DFT results

At the r2SCAN level, gadolinium aluminate (R-3c, No. 167) shows a maximum spin moment within an atomic sphere of 6.87 Bohr magnetons. When GdAlO3 (Pnma) is measured, the ordered moment is 6.1 μB (for Gd, below 0.83 of the Néel temperature, neutron diffraction). At the r2SCAN+U level, MgMn2(PO4)2 (Amm2) shows a maximum spin moment within an atomic sphere of 4.17 Bohr magnetons, an avg. spin splitting (VBM − 1 eV to VBM) of 0.009 eV, a splitting between spin-up and spin-down bands averaged over the bottom 1 eV of empty states of 0.005 eV and an energy of the most stable non-altermagnetic spin configuration with respect to the most stable altermagnetic one of 0.6 meV per magnetic atom. At the r2SCAN level, Cr3 P1 (I-4, No. 82) shows a maximum spin moment within an atomic sphere of 2.78 Bohr magnetons, an avg. spin splitting (VBM − 1 eV to VBM) of 0.048 eV, a splitting between spin-up and spin-down bands averaged over the bottom 1 eV of empty states of 0.060 eV, a highest degree of spin polarisation of an electric current of 20 % and an energy of the most stable non-altermagnetic spin configuration with respect to the most stable altermagnetic one of 4.5 meV per magnetic atom. At the r2SCAN level, Al5 Nb1 Sc6 (Immm, No. 71) shows a maximum spin moment within an atomic sphere of 0.77 Bohr magnetons.